crystal & theory & remark & thermal conductivity at 600 K from Allen-Feldman theory [W/mK] \\
\hline
amorphous Sn75In16Zn9 oxide & r²SCAN+rVV10 & a learned potential made the glass; this method failed its lab check; its conductivities tend to be low & 0.936 \\